First-principles data

## monoclinic AuSn(110) surface [P21/m], AuSn termination above AuSn
r²SCAN results
displacement of surface tin atoms away from the middle of the slab: -0.06 Å
displacement of surface gold atoms away from the middle of the slab: -0.06 Å